According to PBEsol on HSE06 bands with spin–orbit coupling, 3R-MoSSe (-0.75% biaxial strain in the (0001) plane) has an electron drift mobility at 300 K, perpendicular to the strain plane of 181.8 cm² V⁻¹ s⁻¹, an orientation-averaged mobility of holes at 300 K of 180.1 cm² V⁻¹ s⁻¹, an average hole mobility in the strained plane at 300 K of 217.7 cm² V⁻¹ s⁻¹ and a μh (300 K, perpendicular to the strained plane) of 105.1 cm² V⁻¹ s⁻¹.